r2SCAN+rVV10 shifted to the HSE06 gap run on orthorhombic Tl2AsF5 (Cmcm) finished: refractive index n along [100] at λ = 589 nm = 1.93, n (E ∥ b, λ = 589 nm) = 1.85, RI at 589 nm (along c) = 1.93
r2SCAN+rVV10 shifted to the HSE06 gap run on K3PmAc2S6 (C2/m) finished: refractive index at 589 nm at 34° to the c axis = 2.11, n (E ∥ b, λ = 589 nm) = 2.23, n(589 nm) at 49° from the a axis = 2.24
r2SCAN shifted to the HSE06 gap run on monoclinic Ba2NdAlO5 (P2_1) finished: n(589 nm) at 48° from the a axis = 1.90, n (E ∥ b, λ = 589 nm) = 1.91, refractive index at 589 nm at 20° to the c axis = 1.95
r2SCAN+rVV10 shifted to the HSE06 gap run on orthorhombic CsHgTe (Immm) finished: refractive index n along [100] at λ = 589 nm = 4.71, n (E ∥ b, λ = 589 nm) = 2.28, RI at 589 nm (along c) = 2.86
r2SCAN+rVV10 shifted to the HSE06 gap run on K3CeDy3S8 (R-3m) finished: ordinary-ray index of refraction at a wavelength of 589 nm = 2.37, RI at 589 nm (along c) = 2.12
r2SCAN+rVV10 shifted to the HSE06 gap run on monoclinic Na3HgAs (P2_1/m) finished: index of refraction at 589 nm approximately perpendicular to the bc-plane = 3.78, n (E ∥ b, λ = 589 nm) = 3.91, refractive index at 589 nm at 3° to the c axis = 3.73
r2SCAN+U shifted to the HSE06 gap run on triclinic Sr5La5CuNi4O20 (P1) finished: real part of the refractive index at 589 nm with the electric field 42° off the b axis = 1.03, refractive index at 589 nm at 42° to the c axis = 0.98, refractive index at 589 nm normal to the bc plane = 2.78
r2SCAN+rVV10 shifted to the HSE06 gap run on C6H16Br4CuN2 (P-1) finished: refractive index n for 589 nm light polarised normal to (001) = 1.73, n(589 nm) at 32° from the a axis = 1.94, real part of the refractive index at 589 nm with the electric field 32° off the b axis = 1.95
r2SCAN shifted to the HSE06 gap run on monoclinic Ga2Se2S (Cc) finished: refractive index n along [100] at λ = 589 nm = 2.63, n (E ∥ b, λ = 589 nm) = 2.64, refractive index n for 589 nm light polarised normal to (001) = 2.67
DFT-r2SCAN run on VMn2Ga (Fm-3m) (remark: doubtful: two programs disagree under PBEsol) finished: refractive index at 589 nm = 3.459, 589 nm extinction coefficient = 2.570, 193 nm extinction coefficient = 2.030
r2SCAN+rVV10 shifted to the HSE06 gap run on monoclinic Rb4Hf3S14 (C2/c) finished: refractive index at 589 nm at 4° to the c axis = 2.30, n (E ∥ b, λ = 589 nm) = 2.32, index of refraction at 589 nm approximately perpendicular to the bc-plane = 2.53
r2SCAN shifted to the HSE06 gap run on monoclinic Li2Ca3NpO6 (C2/m) finished: n (E ∥ b, λ = 589 nm) = 1.86, n(589 nm) at 5° from the a axis = 1.87, principal refractive index at 589 nm (axis nearly normal to the ab plane) = 1.91
r2SCAN+rVV10 shifted to the HSE06 gap run on SrBiSe3 (P212121) finished: refractive index n along [100] at λ = 589 nm = 4.64, n (E ∥ b, λ = 589 nm) = 3.44, RI at 589 nm (along c) = 4.31
r2SCAN+U shifted to the HSE06 gap run on monoclinic Ba2Mn2PO3F7 (P2_1/c) finished: n (E ∥ b, λ = 589 nm) = 1.56, refractive index n for 589 nm light polarised normal to (001) = 1.57, refractive index n along [100] at λ = 589 nm = 1.58
r2SCAN shifted to the HSE06 gap run on rhombohedral Ba3GeO5 (R3m) finished: ordinary-ray index of refraction at a wavelength of 589 nm = 1.85, RI at 589 nm (along c) = 1.84; vs measured: Ba3GeO5 (tetragonal): refractive index = 1.9 (at 589 nm, least principal value), refractive index = 1.91 (at 589 nm, greatest principal value)
r2SCAN shifted to the HSE06 gap run on orthorhombic LiPdF3 (Immm) finished: refractive index n along [100] at λ = 589 nm = 1.67, n (E ∥ b, λ = 589 nm) = 1.75, RI at 589 nm (along c) = 1.71